| formula | space group | system | method | result |
|---|---|---|---|---|
| C6H6AsBrO3 | P21/c | - | r²SCAN+rVV10 | ⟨V_Bader⟩(C) 11.1 Å3; ⟨V_Bader⟩(H) 4.5 Å3; ⟨V_Bader⟩(As) 9.0 Å3; ⟨V_Bader⟩(O) 17.5 Å3; ⟨V_Bader⟩(Br) 35.1 Å3 |
| GaPS2TeSe | P1 | constrained to the AlPS2TeSe lattice | hybrid DFT (HSE06) | computed energy gap 2.10 eV |
| Cs3(B12H12)Br | R-3m | - | DFT (r2SCAN) | K/μ 1.57; longitudinal sound velocity 3.16 km s⁻¹; transverse sound velocity 1.85 km s⁻¹; mean acoustic wave velocity 2.06 km s⁻¹; Debye temperature (ΘD) 257 K; minimum phonon thermal conductivity 0.68 W/(m K) |
| LaCu2 | P6/mmm | - | vdW-DF-cx | formation enthalpy -0.20 eV/atom |
| Hf2Zr2S7Te | Pm | - | r²SCAN+D3(BJ) | unit cell dimension a 6.386 angstrom; b-axis length 3.679 angstrom; cell length c 12.16 angstrom |
| HfCo2Ir | P4/mmm | - | DFT (r2SCAN) | interband contribution to ε2 at 3 eV 27; interband contribution to ε2 at 5 eV 10 |
| CdTh5Se4 | Cmcm | - | r²SCAN+rVV10 | formation enthalpy -1.40 eV/atom |
| Rb2SrP2O7 | C2/c | - | DFT (r2SCAN) | electric field gradient (EFG) Vzz at rubidium nuclei -3.62 ×10²¹ V/m²; EFG asymmetry (Rb) 0.21; magnitude of e²qQ/h at the Rb site 11.7 MHz; highest Rb NQR frequency 5.89 MHz; electric field gradient (EFG) Vzz at strontium nuclei -2.33 ×10²¹ V/m²; EFG asymmetry (Sr) 0.96 |